DFT results

F-43m AlAs(100) on Pnnm FeP2(101) by r²SCAN+rVV10 => interface separation energy 2.28 J m-2, closest atomic contact across the interface 2.32 Å, interface dipole potential step ΔV 0.823 eV